Computed values

## (001)-oriented monoclinic MgWO4 surface (P2/c), outermost layer O, subsurface O
r2SCAN meta-GGA results
computed surface electronic gap: 3.38 eV

## (110)-oriented monoclinic CuTaO3 surface (C2/m), outermost layer O, subsurface O and Cu
r2SCAN meta-GGA results
computed surface electronic gap: 0.90 eV

## (100)-oriented anatase TiO2 surface, outermost layer TiO2, subsurface TiO2
r2SCAN meta-GGA results
computed surface electronic gap: 2.31 eV